First-principles data

Hf₆TeSe₃ (space group Amm2), (001) biaxial strain, ε = +1% by HSE06+D3(BJ) => theoretical VBM–CBM gap 0.0 eV
LiAcHf₂N₄ (space group Cmcm) by DFT (r2SCAN) => theoretical VBM–CBM gap 0.4 eV
quaternary Heusler MnRhCoSn(110) slab, 4.3 Å thick film by hybrid DFT (HSE06) => theoretical VBM–CBM gap 0.0 eV
palladium difluoride (space group Pbca) by hybrid DFT (HSE06) => theoretical VBM–CBM gap 2.9 eV
LiCdInSe₃ (space group Cm), (001) biaxial strain, ε = +2.4% by DFT (LDA) => theoretical VBM–CBM gap 0.9 eV
rhombohedral BiI3 (space group R-3), on the r2SCAN+rVV10 structure by G₀W₀@r2SCAN => theoretical VBM–CBM gap 3.6 eV [measured: band gap 1.73 eV (trigonal layered, bulk)]
CdHg₂SeO₆(100) slab (space group P1̄), 11.9 Å thick film by HSEsol => theoretical VBM–CBM gap 2.8 eV
(HBr)₂(Se₂Br₂) (space group P1) by hybrid DFT (HSE06) => theoretical VBM–CBM gap 2.2 eV
Sn3Se2 (space group I4/mmm) by LAK => theoretical VBM–CBM gap 0.0 eV
Mg₄Co₃PtSb₄ (space group P4̄3m) by HISS => theoretical VBM–CBM gap 0.0 eV
FeNiPt (space group Cm) by hybrid DFT (HSE06) => theoretical VBM–CBM gap 0.0 eV
MgAl₂Si₆O₁₆ (space group P1) by hybrid DFT (HSE06) => theoretical VBM–CBM gap 6.4 eV